| formula | space group | method | cell volume (Z = 2) [Å³] |
|---|---|---|---|
| ZnCo3Ti2 | P-3m1, #164 | DFT (r2SCAN) | 146.8 |